At the r2SCAN meta-GGA level, rhombohedral RuV3Zr2 (R-3m, No. 166) shows a unit cell volume (hexagonal axes, Z = 3) of 296.8 Å³.